Calculated properties

crystal & space group & functional & volume [Å³/atom] \\
\hline
BaPo & Fm-3m & HSE06+D3 & 43 \\